Simulation summary

Calculations on Ga3Al2As4Sb in R3m with PBEsol yield a lowest optical phonon at the zone centre (negative if imaginary) of 37.26 cm⁻¹.

With PBEsol, we obtain for orthorhombic Ge2N2O in Cmc21, #36 a lowest optical phonon at the zone centre (negative if imaginary) of 136.4 cm⁻¹, a mean lattice thermal conductivity at 300 K of 36.16 W/(m K) and a mean lattice thermal conductivity at 300 K with a single isotope of each element of 37.87 W/(m K).

Calculations on L12 NbRu3 in Pm-3m with r2SCAN yield a lowest optical phonon at the zone centre (negative if imaginary) of 135.5 cm⁻¹.

With PBEsol, we obtain for trigonal Cd5ZnSTe5 in P3m1, #156 a lowest optical phonon at the zone centre (negative if imaginary) of 18.92 cm⁻¹, a mean lattice thermal conductivity at 300 K of 3.043 W/(m K), a lattice thermal conductivity across the c axis at 300 K of 3.261 W/(m K) and a mean lattice thermal conductivity at 300 K with a single isotope of each element of 3.079 W/(m K).

With r2SCAN, we obtain for rhombohedral Sr3CuAg2As3 in R32, #155 a lowest optical phonon at the zone centre (negative if imaginary) of 69.67 cm⁻¹.

Calculations on chalcopyrite cadmium tin diarsenide (+2% uniaxial strain along [110]) with LDA yield a lowest optical phonon at the zone centre (negative if imaginary) of 44.32 cm⁻¹.

Calculations on rhombohedral PbSnSSe in R3m, #160 with PBEsol yield a lowest optical phonon at the zone centre (negative if imaginary) of 42.87 cm⁻¹.

Calculations on Cu3NbSe3Te in R3m with PET-OMAD-S (machine-learned potential) yield a lowest optical phonon at the zone centre (negative if imaginary) of 68.53 cm⁻¹.